hexagonal RbSnP (P63mc, No. 186)
functional: r2SCAN+rVV10
volume per atom: 31 Å3/atom

BaMnBr6 (C2/c)
functional: r2SCAN+U+rVV10
magnetic moment per atom: 0.4 μB per atom

K2MgI2Br2 (C2/m)
functional: r2SCAN+rVV10 shifted to the HSE06 gap
refractive index at 589 nm nearly parallel to a*: 1.82
refractive index at 589 nm at 7° to the c axis: 1.86
nb(589 nm): 1.87

orthorhombic Rb2KMnO4 (Imm2, No. 44)
functional: DFT-HSE06
maximum magnitude of the atomic-sphere moment μ(Mn): 1.57 Bohr magnetons

tetragonal WNiPt6 (I4/mmm, No. 139)
functional: DFT-r2SCAN
imaginary part of the interband dielectric function at 0.5 eV: 139
imaginary part of the interband dielectric function at 0.75 eV: 91
imaginary part of the interband dielectric function at 1 eV: 65
imaginary part of the interband dielectric function at 1.25 eV: 56
imaginary part of the interband dielectric function at 1.5 eV: 46
imaginary part of the interband dielectric function at 2 eV: 32

Sc4Pt2Zn3 (P-3m1)
functional: DFT-r2SCAN
shortest Zn–Zn bond length: 2.63 Å
Sc–Pt nearest-neighbor distance: 2.68 Å
Sc–Zn nearest-neighbor distance: 2.81 Å

orthorhombic lithium bismuthate (Pccn, No. 56)
functional: DFT-r2SCAN
K0: 99 GPa

triclinic MgCdSeS (P1, No. 1)
functional: DFT-PBEsol
volume per atom: 25 Å3/atom

tetragonal Nb4BBi2 (I4/m, No. 87)
functional: DFT-r2SCAN
Bader volume averaged over Nb sites: 15.8 Å^3
Bader volume averaged over B sites: 10.4 Å^3
Bader volume averaged over Bi sites: 30.1 Å^3

amorphous Si0.7Al0.24B0.06O0.44N0.94
functional: r2SCAN+rVV10
remark: a learned potential made the glass
density (d): 2.924 g/cm³
E: 196 GPa
mean coordination of the cations: 3.99
mean bond length: 1.740 Å
formation energy per atom: -1.65 eV per atom

Mo2AuC (R3m)
functional: DFT-HSE06
remark: without LO-TO splitting
highest optical phonon frequency at Γ: 647 cm^-1

orthorhombic TmMnGe (Pnma, No. 62)
functional: DFT-r2SCAN
EFG Vzz (Mn): 1.53 ×10²¹ V/m²
Mn quadrupolar asymmetry parameter ηQ: 0.55
magnitude of the Mn quadrupole coupling constant: 12.2 MHz
frequency of the uppermost Mn NQR line: 3.48 MHz
EFG Vzz (Ge): 5.03 ×10²¹ V/m²
Ge quadrupolar asymmetry parameter ηQ: 0.27